First-principles data

We ran r²SCAN+rVV10 on an Au(001) coating on W-terminated W2B(001) and found that its interface separation energy is 3.95 J/m^2, its metal–substrate work of adhesion Wa (not exceeding 2σ_metal) is 2.79 J/m^2, its Young's contact angle is 0 degrees and its film–substrate separation is 2.10 angstrom.